Simulation summary

With SevenNet-0 (machine-learned potential), we obtain for beryllium cadmium oxide (BeCdO$_2$) (No. 156) a unit cell volume of 45.43 Å³, a number of formula units Z of 1 and a volume per atom of 11.36 Å³.
With r2SCAN, we obtain for LuB$_2$O$_4$F (No. 38) a unit cell volume (16 atoms) of 196.6 Å³.